We ran rVV10 on BiPTe₃ (R3m, No. 160) and found that its minimum optical phonon frequency ω_min at the Γ point (imaginary modes negative) is -48.45 cm-1.
When Ti6TaPt5 (P2/m) is calculated with r2SCAN meta-GGA, the PDOS(EF) of titanium 3d orbitals per eV per atom of Ti is 0.71, the PDOS(EF) of tantalum 5d orbitals per eV per atom of Ta is 0.77 and the PDOS(EF) of platinum 5d orbitals per eV per atom of Pt is 0.24.
We ran r2SCAN + SOC on conduction electrons in Al₂BaSi₂ (I4/mmm, No. 139) (remark: The undoped crystal's own electrons and holes change the coefficient by 10 μV/K or more up to 10²¹ per cm³ at 300 K, up to 10²¹ at 600 K and up to 10²¹ at 900 K, and the second set's often at heavier doping and lower temperature too. Those values, of which some even have their sign reversed, hang on the overlap, and on giving electrons and holes the same relaxation time. r2SCAN can close a real gap. HSE06 gives these bands no gap) and found that its maximum PF/τ at 600 K is 0.00077 ×10¹⁰ W/(m K² s) and its maximum PF/τ at 900 K is 0.072 ×10¹⁰ W/(m K² s).
We ran r2SCAN meta-GGA on In₂Zr₃Hf (P3̄m1, No. 164) and found that its DOS within ~0.2 eV of EF is 0.989 states/eV per atom.